DFT results

Ti₂PdC in No. 194
functional: r2SCAN+DMFT at 600 K with a fixed double counting, paramagnetic
DMFT-calculated electronic gap of the paramagnet: 0.0 eV
effective mass enhancement from dynamical mean-field theory: 1.10
Sommerfeld coefficient γ per formula unit from DMFT: 8.4 mJ/(mol K²)
DMFT instantaneous local magnetic moment: 1.533 Bohr magnetons
long-lived local magnetic moment (DMFT): 0.09 Bohr magnetons

Li2Mn3SbO8 in C2/m
functional: r2SCAN+U
hole effective mass along [010]: 1.1 m0
hole effective mass mh* at 15° from the (001) normal: 2.1 m0
hole effective mass at 15 degrees from the crystallographic a direction: 31 m0